Within r2SCAN meta-GGA, Ca₂NiCu₃ (space group P6₃/mmc) is found to have a volume of the unit cell of 198.4 Å³ and a number of formula units Z of 2.
KAlSe2 (space group I-42d) was studied in r2SCAN meta-GGA, where its volume of the unit cell equals 459.0 Å³ and its number of atoms in the cell equals 16.
Within r2SCAN meta-GGA, ScAu2AgGa2 (space group P-3m1) is found to have a volume of the unit cell of 106.0 Å³ and a number of atoms in the cell of 6.
Within r²SCAN+rVV10, PbReO₄Cl (space group C2/m) is found to have a volume of the unit cell of 584.9 Å³ and a number of atoms in the cell of 28.